DFT results

Within MS1, B1-MoN (Fm-3m, cubic) is found to have a cell volume of 80.78 Å³, a number of formula units Z of 4 and a volume per atom of 10.10 Å³. Si3Sn (Imm2, orthorhombic) was studied in LDA, where its unit cell volume equals 359.3 Å³, its number of formula units Z equals 4 and its volume per atom equals 22.46 Å³. Within r²SCAN, Ni2Cd3 (P-3m1) is found to have a unit cell volume (5 atoms) of 86.15 Å³. Mn4OsTa (F-43m, cubic) was studied in WC, where its cell volume V equals 291.1 Å³ and its number of formula units Z equals 4. diamond-cubic Ge (Fd-3m, cubic) was studied in GGA-PBE, where its cell volume V equals 193.3 Å³, its number of atoms in the cell equals 8 and its volume per atom equals 24.16 Å³. Within HSE06, AuSbSrTe3 (P21/m, monoclinic) is found to have a conventional cell volume (12 atoms) of 380.1 Å³. Within rev-vdW-DF2, Ge6As4SbP (Cm) is found to have a conventional cell volume (24 atoms) of 574.3 Å³. LaLuNbO8Ta (P2, monoclinic) was studied in MACE-MPA-0 (machine-learned potential), where its unit cell volume (Z = 1) equals 158.3 Å³ and its volume per atom equals 13.19 Å³.